Calculated properties

| crystal | space group | functional | remark | result |
|---|---|---|---|---|
| Al4Mn3Fe | P4/mmm, #123 | DFT-PBEsol | doubtful: it relaxed to a cell whose proportions differ from the given one's by over 8% | volume of the unit cell 97.73 Å³; number of formula units Z 1 |
| KCrS2 | R-3m | DFT-r2SCAN | - | unit cell volume (hexagonal axes, Z = 3) 244.9 Å³ |
| rocksalt ScSb | - | PET-OMat-S (machine-learned potential) | - | volume of the unit cell 204.7 Å³; number of atoms in the cell 8; volume per atom 25.58 Å³ |
| N | P-1 | DFT (LDA) | - | conventional cell volume 64.71 Å³; number of atoms in the cell 4 |
| AlB7N6P2 | Pm, #6 | optB88-vdW | - | unit-cell volume (Z = 1) 193.8 Å³ |
| GeSi3C4 | R3m, #160 | GFN1-xTB (tight binding) | doubtful: it relaxed to a cell whose proportions differ from the given one's by over 8% | unit cell volume (hexagonal axes) 296.7 Å³; number of formula units Z 3 |
| Ag9In2Sn | P2/m | DFT-r2SCAN | - | volume of the unit cell (12 atoms) 222.1 Å³; volume per atom 18.51 Å³ |
| TiP-type MoC | - | MACE-MPA-0 (machine-learned potential) | - | unit-cell volume (8 atoms) 82.40 Å³; volume per atom 10.30 Å³ |